optB88-vdW gives HfPdCoSi2 (space group I-4m2) an enthalpy of formation of -0.59 eV atom⁻¹.

LDA gives Rh7Tl (space group Fm-3m) (remark: doubtful: it includes the strain energy of another functional's geometry) an enthalpy of formation of 0.12 eV atom⁻¹.

r²SCAN gives Tm2ReAl3 (space group P6_3/mmc) an enthalpy of formation of -0.54 eV atom⁻¹.

MACE-MPA-0 (machine-learned potential) predicts that PtPdNi3 (space group Imm2) has an enthalpy of formation of 0.01 eV atom⁻¹.

r2SCAN+U predicts that Sr3TiV2O9 (space group C2) has an enthalpy of formation of -3.12 eV atom⁻¹.

HSE06 predicts that Ba2BiBr (space group R-3m) has an enthalpy of formation of -1.66 eV atom⁻¹.

r²SCAN predicts that Hf5NbC6 (space group C2/m) has an enthalpy of formation of -1.03 eV atom⁻¹.

LAK predicts that BeCu2SnTe4 (space group I-42m) (remark: doubtful: it includes the strain energy of another functional's geometry) has an enthalpy of formation of -0.22 eV atom⁻¹.

r²SCAN gives EuZnAsH (space group P3m1) an enthalpy of formation of -0.86 eV atom⁻¹.

r2SCAN+D3(BJ) gives Pt3SeS5 (space group R3) an enthalpy of formation of -0.51 eV atom⁻¹.

r²SCAN predicts that Ca5PbS6 (space group C2/m) has an enthalpy of formation of -2.15 eV atom⁻¹.

r²SCAN gives La3SnO (space group Pm-3m) an enthalpy of formation of -1.68 eV atom⁻¹.